{"compound": "rhombohedral Cs2U(BO3)2", "space_group": "R-3m", "method": "HSE06", "calculated energy gap [eV]": 3.05}
{"compound": "Hf2ZrTiSe8", "space_group": "P2/m", "system": "sheet, 2 layers", "method": "HISS+SOC", "calculated smallest direct gap [eV]": 0.948}
{"compound": "tetragonal La-Ir-Pt compound La8Ir5Pt", "space_group": "I-4", "method": "r2SCAN", "bulk elastic modulus [GPa]": 70}
{"compound": "hexagonal lithium magnesium osmium hydride (LiMg4Os2H13)", "space_group": "P63/mmc", "system": "(10-11) surface, top layer MgH, then MgH3", "method": "r2SCAN", "shift of the outer H atoms toward the vacuum, relative to the slab midplane [Å]": 0.36, "shift of the outer Mg atoms toward the vacuum, relative to the slab midplane [Å]": -0.37}
{"compound": "Sc2FeRh5B2", "space_group": "P4/mbm", "method": "r2SCAN", "maximum atomic magnetic moment μ_max [μB]": 3.47, "μ_0M_s [T]": 0.42, "magnitude of the spin polarisation P at the Fermi energy [%]": 8, "energy advantage of parallel spin alignment over the best alternative arrangement [meV per magnetic atom]": 47.1, "experiment": "saturation moment per atom = 0.33 μB (ordered Ti3Co5B2 type, maximum measured value)"}
{"compound": "hexagonal La4N2BrCl", "space_group": "P-6m2", "method": "r2SCAN", "EFG tensor eigenvalue Vzz for N [×10²¹ V/m²]": 0.22, "electric field gradient asymmetry η at the nitrogen nucleus": 0.00, "N quadrupolar coupling magnitude [MHz]": 0.109, "position of the highest-frequency peak in the nitrogen NQR spectrum [MHz]": 0.082, "EFG tensor eigenvalue Vzz for Br [×10²¹ V/m²]": 9.05, "electric field gradient asymmetry η at the bromine nucleus": 0.00}
{"compound": "rhombohedral Ga2Ge2TeSe", "space_group": "R3m", "method": "r2SCAN+D4", "calculated energy gap [eV]": 0.63}
{"compound": "La2MgO4", "space_group": "I4/mmm", "system": "holes", "method": "r2SCAN + SOC", "thermopower S with 1e+18 carriers/cm³ at 600 K [uV/K]": 760, "thermopower S with 1e+19 carriers/cm³ at 600 K [uV/K]": 562, "thermopower S with 1e+20 carriers/cm³ at 600 K [uV/K]": 364, "thermopower S with 1e+21 carriers/cm³ at 600 K [uV/K]": 177}
{"compound": "monoclinic rubidium calcium uranium oxide (Rb2Ca2UO6)", "space_group": "C2/m", "method": "r2SCAN", "occupation n_4p per Rb atom": 6.0, "VBM-referenced center of mass of the occupied Rb 4p partial DOS [eV]": -9.80, "occupation n_6d per U atom": 1.8, "VBM-referenced center of mass of the occupied U 6d partial DOS [eV]": -2.62, "occupation n_5f per U atom": 2.5, "VBM-referenced center of mass of the occupied U 5f partial DOS [eV]": -1.39}
{"compound": "orthorhombic calcium manganese oxide (CaMn3O4)", "space_group": "Pmn21", "method": "r2SCAN", "calculated energy gap [eV]": 0.97}
{"compound": "SrZnO2(001) (Pnma)/SrBiO3(011) (P21/c) interface", "method": "r2SCAN+rVV10 with HSE06 band edges", "VBO (SrZnO2 − SrBiO3) [eV]": -1.43, "CBO (SrZnO2 − SrBiO3) [eV]": 1.34}
{"compound": "monoclinic palladium diphosphide", "space_group": "C2/c", "method": "HSE06", "calculated energy gap [eV]": 1.00, "experiment": "band gap = 0.65 eV"}
{"compound": "tetragonal Ba-Y-Pt-Sn compound Ba2YPt4Sn3", "space_group": "P-4m2", "method": "r2SCAN", "atomic volume [Å^3/atom]": 25.0}
{"compound": "La2Ru2Cu", "space_group": "Immm", "method": "r2SCAN", "5d-projected local density of states at the Fermi level per eV per lanthanum atom": 0.29, "4f-projected local density of states at the Fermi level per eV per lanthanum atom": 0.045, "4d-projected local density of states at the Fermi level per eV per ruthenium atom": 0.75, "3d-projected local density of states at the Fermi level per eV per copper atom": 0.14}
{"compound": "monoclinic V-W-Mn compound V6WMn2", "space_group": "C2/m", "method": "r2SCAN", "remark": "metallic, and in good metals electrons carry most of the heat", "Pugh's ratio B/G": 3.22, "longitudinal elastic wave velocity (vl) [km/s]": 6.18, "vt [km/s]": 2.90, "Debye-averaged speed of sound [km/s]": 3.26, "Debye temperature θD [K]": 415, "amorphous limit of the lattice thermal conductivity [W/(m·K)]": 1.2}
{"compound": "GaS(0001) (P63/mmc) grown on RbSmS2(0001) (R-3m)", "method": "r2SCAN+rVV10", "separation work [J/m2]": 0.18, "minimum interfacial distance [Å]": 3.34, "interface dipole potential step ΔV [eV]": 1.90}
{"compound": "rhombohedral gallium rhodium fluoride (GaRhF6)", "space_group": "R-3", "method": "r2SCAN", "distance between the nearest gallium and fluorine atoms [Å]": 1.89, "distance between the nearest rhodium and fluorine atoms [Å]": 1.98}
{"compound": "monoclinic C12H12O4", "space_group": "C2/m", "method": "r2SCAN+rVV10", "Bader partial charge averaged over C sites [e]": 0.33, "Bader partial charge averaged over H sites [e]": 0.06, "Bader partial charge averaged over O sites [e]": -1.19}
{"compound": "Ca4RhAu", "space_group": "C2/c", "method": "r2SCAN", "rigidity modulus [GPa]": 15, "E [GPa]": 40}
{"compound": "orthorhombic Ba-Ca-Mg compound BaCaMg", "space_group": "Imma", "method": "vdW-DF2", "enthalpy of formation [eV per atom]": -0.10}
{"compound": "cubic Mo-Mn-Ir compound MoMn4Ir", "space_group": "F-43m", "method": "r2SCAN", "enthalpy of formation [eV per atom]": 0.04}
{"compound": "CaMnF4", "space_group": "P4/nbm", "method": "r2SCAN+U", "formation energy relative to the convex hull [meV per atom]": 13, "calculated density [g/cm3]": 3.69}
{"compound": "orthorhombic Ca-Ni-Al compound CaNi2Al8", "space_group": "Pbam", "system": "(100) surface, top layer Al, then CaNiAl3", "method": "r2SCAN", "shift of the outer Al atoms toward the vacuum, relative to the slab midplane [Å]": -0.17}
{"compound": "ZrN(100) (Fm-3m) grown on ScAl3(100) (Pm-3m)", "method": "r2SCAN+rVV10", "separation work [J/m2]": 1.75, "minimum interfacial distance [Å]": 2.25, "Φ(ZrN) − Φ(ScAl3) [eV]": -2.31}